DFT results

HoIr in Pm-3m | HSEsol (remark: 4f moments left out) | Ir spin moment 0.26 μ_B